| Compound | Symmetry | Method | Result |
|---|---|---|---|
| triclinic MgFe(CO3)2 | P-1 | r²SCAN+U | net spin moment 0.00 μ_B/atom |
| CrNi12Zn3 | P4/mmm | r2SCAN | C11 259 GPa; C12 161 GPa; C13 161 GPa; C33 257 GPa; C44 131 GPa; C66 133 GPa |
| monoclinic NaSr3MoO6 | C2/c | r²SCAN+U | magnetic moment at the Mo site 0.53 μ_B |
| tetragonal K2MgCdSb2 | P-4m2 | PBEsol | Voigt–Reuss–Hill shear modulus 14.68 GPa; Young's modulus (Voigt–Reuss–Hill average) 36.78 GPa; C11 57.26 GPa; C12 8.18 GPa; C13 14.21 GPa |